Formula	Symmetry	Functional	Result
YGa3Al2	P-3m1	r2SCAN	volume of the unit cell (6 atoms) 110.8 Å³
ordered Ba0.5Sr0.5CaSb	I4mm	PET-OMat-S (machine-learned potential)	volume of the unit cell (12 atoms) 440.8 Å³
Cs2NaYI6	Fm-3m	HSE06+D3	volume of the unit cell 1731 Å³; number of formula units Z 4
La4CO3	P2/c	r2SCAN	volume of the unit cell 289.3 Å³; number of atoms in the cell 16
NiFePdCo	P31m	PBE	volume of the unit cell 149.0 Å³; number of formula units Z 3
Cd3HgTe4	Pmm2	r2SCAN	volume of the unit cell 282.5 Å³; number of formula units Z 1; volume per atom 35.32 Å³
FeIr3	P4/mmm	r2SCAN	volume of the unit cell (Z = 1) 54.88 Å³
KVBr6	F-43m	HSE06	volume of the unit cell 1139 Å³; number of atoms in the cell 32; volume per atom 35.58 Å³
Fe3TiN4	R-3m	OFR2	volume of the unit cell (hexagonal axes, Z = 3) 203.5 Å³
Cs2AuAsI6	P4/mmm	r2SCAN	volume of the unit cell 405.5 Å³; number of atoms in the cell 10
Ag	Fm-3m	MACE-MPA-0 (machine-learned potential)	volume of the unit cell (4 atoms) 72.07 Å³
YAgS2	P-421m	rSCAN	volume of the unit cell 174.4 Å³; number of atoms in the cell 8
Nb6MgPd3	Amm2	r2SCAN+SOC	volume of the unit cell 341.8 Å³; number of atoms in the cell 20
MgTlAlTe4	I-4	HSE06	volume of the unit cell 482.4 Å³; number of formula units Z 2
Nb5VAl2	I4/mmm	r2SCAN	volume of the unit cell (Z = 2) 269.9 Å³
ScZrNi2Sn2	R3m	r2SCAN+rVV10	volume of the unit cell (hexagonal axes, 18 atoms) 341.6 Å³; volume per atom 18.98 Å³